DFT results

MgCu2/InAlP2(001) metal-semiconductor junction
functional: r²SCAN with HSE06 band edges
remark: this method failed its lab check
φ_Bn: 0.88 eV
φ_Bp: 1.35 eV

manganese orthoarsenate in P21/c
functional: r²SCAN+U
mean atoms-in-molecules (AIM) basin volume for Mn: 11.6 Å3
mean atoms-in-molecules (AIM) basin volume for As: 7.6 Å3
mean atoms-in-molecules (AIM) basin volume for O: 15.2 Å3

α-alane (aluminium hydride), mobile electrons
functional: HSE06 + spin-orbit coupling
Seebeck coefficient α for a doping density of 1e+18/cm³ at 600 K: -443 μV K⁻¹
Seebeck coefficient α for a doping density of 1e+19/cm³ at 600 K: -250 μV K⁻¹
Seebeck coefficient α for a doping density of 1e+20/cm³ at 600 K: -92 μV K⁻¹

Zn2Ni4Sr3 in C2/m
functional: r²SCAN
cell volume per atom: 20.5 A^3/atom